Calculated properties

## Co2IrO4 (cobalt iridium oxide) in Imma
r2SCAN+U results
maximum on-site magnetic moment: 2.58 Bohr magnetons
magnetisation μ0M: 0.00 T
energy of the lowest non-ferromagnetic order relative to the ferromagnetic state: -28 meV per magnetic atom

## Ni3As2O8 in Cmce
r2SCAN+U+rVV10 results
remark: the magnetic order is undecided
maximum on-site magnetic moment: 1.71 Bohr magnetons
magnetisation μ0M: 0.17 T
energy of the lowest non-ferromagnetic order relative to the ferromagnetic state: -5 meV per magnetic atom

## Sr2BiRuO6 (strontium bismuth ruthenium oxide) in C2/m
r2SCAN meta-GGA results
maximum on-site magnetic moment: 1.60 Bohr magnetons
magnetisation μ0M: 0.00 T
energy of the lowest non-ferromagnetic order relative to the ferromagnetic state: -35 meV per magnetic atom

## TaFeSi in Pnma
r2SCAN meta-GGA results
maximum on-site magnetic moment: 2.17 Bohr magnetons
magnetisation μ0M: 0.00 T
abs(P(EF)): 0.00 %
energy of the lowest non-ferromagnetic order relative to the ferromagnetic state: -80 meV per magnetic atom

## Rh2O3(II)-type Cr2O3
r2SCAN+U results
maximum on-site magnetic moment: 2.38 Bohr magnetons
magnetisation μ0M: 0.00 T
energy of the lowest non-ferromagnetic order relative to the ferromagnetic state: -19 meV per magnetic atom
experiment: Cr2O3 (R-3c): ordered moment 2.8 μB (for Cr, 4.2 K)

## Nb8V3N12 (niobium vanadium nitride) in R-3m
r2SCAN meta-GGA results
maximum on-site magnetic moment: 1.05 Bohr magnetons
magnetisation μ0M: 0.15 T
abs(P(EF)): 81 %
energy of the lowest non-ferromagnetic order relative to the ferromagnetic state: 20 meV per magnetic atom

## SnIr2O7 (tin iridium oxide) in P2_1/c
r2SCAN+rVV10 results
maximum on-site magnetic moment: 0.39 Bohr magnetons
magnetisation μ0M: 0.00 T
energy of the lowest non-ferromagnetic order relative to the ferromagnetic state: -19 meV per magnetic atom

## TiNbO4 in P21212
r2SCAN+U results
remark: the magnetic order is undecided
maximum on-site magnetic moment: 0.66 Bohr magnetons
magnetisation μ0M: 0.00 T
energy of the lowest non-ferromagnetic order relative to the ferromagnetic state: -0.7 meV per magnetic atom